Simulation summary

| Compound | Symmetry | System | Functional | Result | expt. |
|---|---|---|---|---|---|
| MgP$_2$H$_4$ | I$\bar{4}$m2 | - | r2SCAN | theoretical density 1.06 g/cm3; signed distance to the hull of all other phases (positive above) 20 meV atom⁻¹; crystal binding energy relative to isolated atoms 2.76 eV atom⁻¹ | - |
| YMnSi | Pnma | - | r2SCAN | theoretical density 4.96 g/cm3; crystal binding energy relative to isolated atoms 4.66 eV atom⁻¹; N(E$_F$) 0.80 per eV per atom | - |
| CaMgAg$_2$ | P4/mmm | - | r2SCAN | theoretical density 5.40 g/cm3; crystal binding energy relative to isolated atoms 2.61 eV atom⁻¹; N(E$_F$) 0.404 per eV per atom | - |
| EuSe$_2$ | I4/mcm | - | r2SCAN+rVV10 | theoretical density 6.72 g/cm3; crystal binding energy relative to isolated atoms 4.19 eV atom⁻¹; N(E$_F$) 0.16 per eV per atom | - |
| TlCdVO$_4$ | R3 | - | r2SCAN | theoretical density 5.13 g/cm3; signed distance to the hull of all other phases (positive above) 52 meV atom⁻¹; crystal binding energy relative to isolated atoms 4.60 eV atom⁻¹ | - |
| Re$_3$PS$_3$ | P$\bar{1}$ | - | r2SCAN | theoretical density 8.60 g/cm3; signed distance to the hull of all other phases (positive above) 29 meV atom⁻¹; crystal binding energy relative to isolated atoms 5.51 eV atom⁻¹ | - |
| chalcopyrite AuInTe$_2$ | - | - | r2SCAN+rVV10 | theoretical density 7.18 g/cm3; signed distance to the hull of all other phases (positive above) 40 meV atom⁻¹; crystal binding energy relative to isolated atoms 3.11 eV atom⁻¹; N(E$_F$) 0.00 per eV per atom | - |
| Na2NiGaF7 | Imma | - | r2SCAN+U | theoretical density 3.79 g/cm3; signed distance to the hull of all other phases (positive above) 3 meV atom⁻¹ | - |
| Ho4GeO4 | Cmmm | - | PBE | theoretical density 7.26 g/cm3; signed distance to the hull of all other phases (positive above) 153 meV atom⁻¹; N(E$_F$) 0.26 per eV per atom | - |
| LiCdB$_2$ | P$\bar{6}$m2 | 3:3 superlattice | PBEsol | theoretical density 4.839 g/cm3; mean distance to the closest neighbouring atom 2.017 Å; c 9.762 Å; mean nearest-neighbour (NN) distance of cadmium for a coordination number of 3 2.428 Å | - |
| LaLuN2 | R-3m | - | r2SCAN+rVV10 | theoretical density 9.06 g/cm3; signed distance to the hull of all other phases (positive above) 89 meV atom⁻¹; crystal binding energy relative to isolated atoms 6.38 eV atom⁻¹ | - |
| SrRhZn$_2$ | R$\bar{3}$m | - | r2SCAN | theoretical density 6.85 g/cm3; crystal binding energy relative to isolated atoms 2.93 eV atom⁻¹; N(E$_F$) 0.35 per eV per atom | - |
| cubic Mg$_2$Sn | - | - | PBEsol | theoretical density 3.629 g/cm3; mean distance to the closest neighbouring atom 2.919 Å; unit-cell edge length a 6.741 Å; avg. NN distance at the Sn site (8 neighbors) 2.919 Å | density 3.53 g/cm³ (antifluorite), a = 6.76 Å (cF12) |
| β-ErH2 | - | - | PBE | theoretical density 8.36 g/cm3; signed distance to the hull of all other phases (positive above) -24 meV atom⁻¹; N(E$_F$) 0.21 per eV per atom | density 8.36 g/cm³ (fluorite) |
| CoO$_2$ | I$\bar{4}$2d | - | r2SCAN+U+rVV10 | theoretical density 2.94 g/cm3 | - |
| RbNa$_2$HF$_2$ | I$\bar{4}$m2 | - | r2SCAN | theoretical density 2.76 g/cm3; signed distance to the hull of all other phases (positive above) 69 meV atom⁻¹; crystal binding energy relative to isolated atoms 3.15 eV atom⁻¹ | - |
| SrIn$_4$ | C2/m | - | r2SCAN | theoretical density 6.38 g/cm3; signed distance to the hull of all other phases (positive above) -13 meV atom⁻¹; crystal binding energy relative to isolated atoms 2.68 eV atom⁻¹; N(E$_F$) 0.32 per eV per atom | - |
| PtBe$_3$ | I4/mmm | - | r2SCAN | theoretical density 9.28 g/cm3; signed distance to the hull of all other phases (positive above) 65 meV atom⁻¹; crystal binding energy relative to isolated atoms 4.77 eV atom⁻¹; N(E$_F$) 0.20 per eV per atom | - |
| Hf6Rh3Au4Sn7 | C2 | - | r2SCAN | theoretical density 11.05 g/cm3; crystal binding energy relative to isolated atoms 5.15 eV atom⁻¹; N(E$_F$) 0.65 per eV per atom | - |
| BaCu$_2$Si$_2$ | I4/mmm | - | PBE | theoretical density 5.59 g/cm3; signed distance to the hull of all other phases (positive above) 58 meV atom⁻¹; crystal binding energy relative to isolated atoms 3.87 eV atom⁻¹; N(E$_F$) 0.42 per eV per atom | - |
| MgMnF$_4$ | I4$_1$md | - | r2SCAN | theoretical density 3.60 g/cm3; crystal binding energy relative to isolated atoms 4.76 eV atom⁻¹ | - |
| IrRhAl$_2$ | P4/mmm | - | PBEsol | theoretical density 10.93 g/cm3; mean distance to the closest neighbouring atom 2.582 Å; mean nearest-neighbour (NN) distance of iridium for a coordination number of 8 2.582 Å; mean nearest-neighbour (NN) distance of rhodium for a coordination number of 8 2.582 Å | - |
| YCo5 | P6/mmm | - | r2SCAN | theoretical density 7.68 g/cm3; crystal binding energy relative to isolated atoms 4.71 eV atom⁻¹; N(E$_F$) 0.87 per eV per atom | density 7.6 g/cm³ (X-ray density) |
| Ba$_2$Rh$_3$PtP$_4$ | C222 | - | r2SCAN | theoretical density 7.47 g/cm3; signed distance to the hull of all other phases (positive above) 79 meV atom⁻¹; crystal binding energy relative to isolated atoms 4.98 eV atom⁻¹; N(E$_F$) 0.86 per eV per atom | - |